{"compound": "CaPd2Zn2", "space_group": "I4/mmm", "method": "DFT-r2SCAN", "energy above hull [meV/atom]": 76, "cohesive energy [eV/atom]": 3.21, "states at Fermi level [per eV per atom]": 0.32, "unenhanced Sommerfeld coefficient [mJ/(mol K²)]": 3.75, "density [g/cm³]": 6.83}
{"compound": "Cu2Ti3", "space_group": "No. 129", "method": "r²SCAN, harmonic", "ratio of the lowest phonon gap's upper edge to its lower (1 if there is no gap) by r2SCAN": 1, "zero-point energy by r2SCAN [meV per atom]": 35.4, "vibrational entropy at 298 K by r2SCAN [J/(mol K)]": 151.0}
{"compound": "CaMg2Al9", "space_group": "R-3m", "method": "DFT-r2SCAN", "energy above hull [meV/atom]": 29, "cohesive energy [eV/atom]": 3.22, "states at Fermi level [per eV per atom]": 0.42, "unenhanced Sommerfeld coefficient [mJ/(mol K²)]": 11.9, "density [g/cm³]": 2.42}
{"compound": "Ni5TbGe3", "space_group": "No. 62", "method": "DFT-r2SCAN", "energy above hull [meV/atom]": 0.0, "states at Fermi level [per eV per atom]": 0.46, "unenhanced Sommerfeld coefficient [mJ/(mol K²)]": 9.72, "density [g/cm³]": 9.03}
{"compound": "Al2FeHf", "space_group": "No. 11", "method": "DFT-r2SCAN", "energy above hull [meV/atom]": 87, "cohesive energy [eV/atom]": 4.89, "states at Fermi level [per eV per atom]": 0.35, "unenhanced Sommerfeld coefficient [mJ/(mol K²)]": 3.32, "density [g/cm³]": 7.55, "formation energy with spin-orbit coupling [eV/atom]": -0.338}
{"compound": "FeCoGa", "space_group": "I4mm", "method": "DFT-r2SCAN", "energy above hull [meV/atom]": 93, "cohesive energy [eV/atom]": 4.19, "states at Fermi level [per eV per atom]": 0.46, "unenhanced Sommerfeld coefficient [mJ/(mol K²)]": 3.27, "density [g/cm³]": 8.41}
{"compound": "Si2BAs", "space_group": "No. 122", "method": "DFT-r2SCAN", "vibrational entropy (50 K) [J/(mol K)]": 2.8, "vibrational entropy (100 K) [J/(mol K)]": 14.0, "vibrational entropy (200 K) [J/(mol K)]": 42.8, "vibrational entropy (298 K) [J/(mol K)]": 69.2, "vibrational entropy (600 K) [J/(mol K)]": 128.0, "vibrational entropy (1000 K) [J/(mol K)]": 176.4}
{"compound": "RuNb4Ta5", "space_group": "No. 123", "method": "DFT-r2SCAN", "energy above hull [meV/atom]": 39, "cohesive energy [eV/atom]": 7.29, "states at Fermi level [per eV per atom]": 1.02, "unenhanced Sommerfeld coefficient [mJ/(mol K²)]": 24.2, "density [g/cm³]": 13.06, "formation energy with spin-orbit coupling [eV/atom]": -0.113}
{"compound": "Y8AgIn3", "space_group": "P63mc", "method": "DFT-r2SCAN", "energy above hull [meV/atom]": 0.0, "cohesive energy [eV/atom]": 4.01, "states at Fermi level [per eV per atom]": 0.76, "unenhanced Sommerfeld coefficient [mJ/(mol K²)]": 21.5, "density [g/cm³]": 5.70}
{"compound": "Y5Al3C4", "space_group": "P4/mbm", "method": "DFT-r2SCAN", "energy above hull [meV/atom]": 10, "cohesive energy [eV/atom]": 5.67, "states at Fermi level [per eV per atom]": 0.35, "unenhanced Sommerfeld coefficient [mJ/(mol K²)]": 10.1, "density [g/cm³]": 4.56}
{"compound": "In2Ni2Sc", "space_group": "No. 129", "method": "DFT-r2SCAN", "energy above hull [meV/atom]": 239, "cohesive energy [eV/atom]": 3.81, "states at Fermi level [per eV per atom]": 0.56, "unenhanced Sommerfeld coefficient [mJ/(mol K²)]": 6.65, "density [g/cm³]": 7.19}
{"compound": "Sr2MgB2O6", "space_group": "No. 12", "method": "DFT-r2SCAN", "isochoric heat capacity (50 K) [J/(mol K)]": 26, "isochoric heat capacity (100 K) [J/(mol K)]": 81, "isochoric heat capacity (200 K) [J/(mol K)]": 148, "isochoric heat capacity (298 K) [J/(mol K)]": 185, "isochoric heat capacity (600 K) [J/(mol K)]": 238, "isochoric heat capacity (1000 K) [J/(mol K)]": 258}
{"compound": "SrCO3", "space_group": "No. 11", "method": "DFT-r2SCAN", "isochoric heat capacity (50 K) [J/(mol K)]": 20.0, "isochoric heat capacity (100 K) [J/(mol K)]": 47.0, "isochoric heat capacity (200 K) [J/(mol K)]": 69.5, "isochoric heat capacity (298 K) [J/(mol K)]": 81.5, "isochoric heat capacity (600 K) [J/(mol K)]": 104.0, "isochoric heat capacity (1000 K) [J/(mol K)]": 115.5, "measured": "SrCO3 (strontianite, Pnma): heat capacity 81.59 J/(mol K) (298 K)"}
{"compound": "Ti6GeC3", "space_group": "No. 11", "method": "DFT-r2SCAN", "energy above hull [meV/atom]": 108, "cohesive energy [eV/atom]": 6.26, "states at Fermi level [per eV per atom]": 0.58, "unenhanced Sommerfeld coefficient [mJ/(mol K²)]": 13.7, "density [g/cm³]": 5.03}
{"compound": "Sc8CSe4S3", "space_group": "No. 166", "method": "DFT-r2SCAN", "energy above hull [meV/atom]": 15, "cohesive energy [eV/atom]": 5.53, "states at Fermi level [per eV per atom]": 0.38, "unenhanced Sommerfeld coefficient [mJ/(mol K²)]": 14.2, "density [g/cm³]": 4.42}
{"compound": "Ba3Si4", "space_group": "No. 136", "method": "DFT-r2SCAN", "volume at 300 K [Å³/atom]": 31.76, "density at 300 K [g/cm³]": 3.92, "static bulk modulus [GPa]": 35, "bulk modulus at 0 K [GPa]": 35, "bulk modulus at 300 K [GPa]": 34, "heat capacity at constant pressure at 300 K [J/(mol K)]": 165.2}